Simulation summary

With rev-vdW-DF2, we obtain for Y2AlFeI2 in Cm a cell volume V (12 atoms) of 332.4 Å³.
With SevenNet-l3i5 (machine-learned potential), we obtain for CoAl3 in Pm-3m a conventional cell volume of 54.25 Å³ and a number of formula units Z of 1.
Calculations on BaAu3In in I4mm with HSE06 yield a unit cell volume of 259.4 Å³, a number of formula units Z of 2 and a volume per atom of 25.94 Å³.
With PBEsol, we obtain for Al3PAs2 in P3m1 a conventional cell volume (Z = 1) of 132.7 Å³ and a volume per atom of 22.12 Å³.
Calculations on Nb3Te4Se2 in C2/m with r2SCAN+rVV10 yield a unit cell volume of 452.9 Å³ and a number of formula units Z of 2.
With LDA, we obtain for aluminum antimonide a cell volume V of 227.0 Å³, a number of formula units Z of 4 and a volume per atom of 28.38 Å³.
With PBEsol, we obtain for W2Mo5 in I4/mmm a cell volume V (Z = 2) of 215.9 Å³.
Calculations on TaIn in Pm-3m with PW91 yield a cell volume of 39.19 Å³ and a number of atoms in the cell of 2.
Calculations on Fe2(SeO3)3 in P63/m with HSE06 yield a unit cell volume of 413.3 Å³ and a number of formula units Z of 2.
With r2SCAN+rVV10, we obtain for Na2Cu2SeTe in P4mm a cell volume of 121.5 Å³ and a number of formula units Z of 1.
Calculations on hetaerolite (zinc manganite) with revPBE yield a cell volume of 319.8 Å³, a number of formula units Z of 4 and a volume per atom of 11.42 Å³.
With PBEsol, we obtain for Ca4SbTe2Cl in I4/mmm a unit cell volume (16 atoms) of 479.5 Å³.
Calculations on ordered Sn0.4375Ge0.375Si0.1875 in Pm with HISS yield a unit cell volume of 426.7 Å³, a number of atoms in the cell of 16 and a volume per atom of 26.67 Å³.
Calculations on calcite-type VBO3 in R-3c with r2SCAN+U yield a unit cell volume (hexagonal axes) of 270.0 Å³ and a number of atoms in the cell of 30.
Calculations on Ba7Cu16CrO16 in I-42m with r2SCANh yield a volume of the unit cell (80 atoms) of 1261 Å³.
With r2SCAN+rVV10, we obtain for SrMgZn3Se5 in P213 a unit cell volume of 978.4 Å³ and a number of formula units Z of 4.
Calculations on Au2AgSi in R-3m with PBEsol yield a unit cell volume (hexagonal axes, Z = 3) of 197.5 Å³ and a volume per atom of 16.45 Å³.
With PBE, we obtain for ordered PbS0.5Se0.5 in R-3m a unit-cell volume (hexagonal axes, 12 atoms) of 341.9 Å³.
With AM05, we obtain for In3PSb2 in Imm2 a volume of the conventional unit cell (12 atoms) of 378.4 Å³.
With r2SCAN+D4, we obtain for (C2H4O)(Br2) in Cmcm a conventional cell volume (36 atoms) of 550.1 Å³.
With r²SCAN, we obtain for Cu5ZnSe in P4/mmm a conventional cell volume (7 atoms) of 95.42 Å³.
With LDA, we obtain for titanium disilicide in Fm-3m a cell volume (12 atoms) of 198.2 Å³.
With PBEsol, we obtain for BaCd2S3 in Cmmm a conventional cell volume (Z = 2) of 324.3 Å³.
With PET-MAD-S 1.6 (machine-learned potential), we obtain for Pb3HgS2Se2 in R3m a volume of the conventional unit cell (hexagonal axes, Z = 3) of 639.7 Å³.